Task: estimate the PBE0 result for GaScO3 (space group C2/m).
Answer: computed band gap 6.06 eV

Q: What does r2SCAN give for Cr2AuSe4 (space group Fd-3m) (at 300 K)?
A: The frequency below which heat is carried in 100 nm grains (50%) is 40 cm-1 and the frequency below which heat is carried in 100 nm grains (90%) is 130 cm-1.

Task: estimate the SG4 result for Pd2LaBaP2 (space group P-3m1) (-3.6% biaxial strain in the (0001) plane, other dimensions held).
Answer: computed band gap 0.00 eV

Task: estimate the r²SCAN+rVV10 result for amorphous Si72Al23Ge5 oxide (remark: a learned potential made the glass).
Answer: density 2.382 g/cm³, Young's modulus 67.533 GPa, mean coordination of the cations 4.033, mean bond length 1.659 Å and formation energy -2.914 eV/atom

Q: What does r²SCAN+D3(BJ) give for PdO2 (palladium dioxide) (space group P63mc) (+1.5% biaxial strain in the (0001) plane)?
A: The lowest optical phonon at the zone centre (negative if imaginary) is 43.57 cm⁻¹, the mean lattice thermal conductivity at 300 K is 179.2 W/(m K), the lattice thermal conductivity across the c axis at 300 K is 266.5 W/(m K) and the mean lattice thermal conductivity at 300 K with a single isotope of each element is 216.8 W/(m K).

Q: What does r²SCAN+rVV10 give for a film of β-MoTe2(001) on aluminum fluoride (11-20) (remark: this method failed a lab check: work of separation)?
A: The work of separation is 0.183 J/m².

Task: estimate the r2SCAN result for Zr6PtN4 (space group Cmcm).
Answer: resistivity times mean free path along worst axis 32.3 ×10⁻¹⁶ Ω m²

Task: estimate the r2SCAN result for beta-erbium disilicate.
Answer: electronic permittivity 3.05, ionic permittivity 5.40, refractive index 1.75, birefringence 0.060, reflectance below the gap 0.074 and electronic polarisability 13.6 Å³ per formula unit

Task: estimate the r2SCAN result for Tl2I3O9 (space group P-1).
Answer: mean Bader basin volume (Tl) 26.4 Å³, mean Bader basin volume (I) 16.1 Å³ and mean Bader basin volume (O) 16.0 Å³

Task: estimate the HSE06+SOC result for the InxGa1−xSb (x = 0.625)/In0.4375Al0.375Ga0.1875Sb heterojunction, pseudomorphic on In0.25Al0.75Sb(001).
Answer: electron barrier from the first layer into the second 0.424 eV, hole barrier from the first layer into the second 0.209 eV, computed first layer's gap 0.177 eV and computed second layer's gap 0.811 eV

Q: What does MACE-MPA-0 (machine-learned potential) give for AlY (space group Cmcm)?
A: The lowest optical phonon at the zone centre (negative if imaginary) is 109.4 cm⁻¹.

Task: estimate the r²SCAN+rVV10 result for PaZnBr6 (space group C2/m).
Answer: sizes of spin moments (with spin-orbit coupling, Pa) 0.89 μB and net spin moment (with spin-orbit coupling) 0.93 μB per formula unit

Task: estimate the r²SCAN+SOC result for holes in Ba3Mg2Cu2Sb4 (space group P-3m1) (remark: The undoped crystal's own electrons and holes change the coefficient by 10 μV/K or more up to 10¹⁹ per cm³ at 600 K and up to 10¹⁹ at 900 K, and the second set's often at heavier doping and lower temperature too. Those values hang on the gap, and on giving electrons and holes the same relaxation time. r2SCAN usually makes a gap too narrow. HSE06 gives these bands a gap of 0.56 eV).
Answer: Seebeck coefficient at 900 K (doping 1e+18 per cm³) 60 μV/K, Seebeck coefficient at 900 K (doping 1e+19 per cm³) 114 μV/K and Seebeck coefficient at 900 K (doping 1e+20 per cm³) 133 μV/K

Task: estimate the r2SCAN result for WLaGe3 (space group P63/mmc).
Answer: interband ε2 (3 eV) 23 and interband ε2 (5 eV) 12

Task: estimate the r²SCAN+U result for KVO6S (space group P212121).
Answer: volume 13.9 Å³/atom

Q: What does r2SCAN give for ZnRu3Mn3P4 (space group P-6m2)?
A: The quadrupole coupling size (Ru) is 82.0 MHz, the highest NQR line (Ru) is 21.8 MHz, the field gradient Vzz (Zn) is 1.77 ×10²¹ V/m², the field gradient's asymmetry (Zn) is 0.00, the quadrupole coupling size (Zn) is 5.22 MHz and the highest NQR line (Zn) is 1.57 MHz.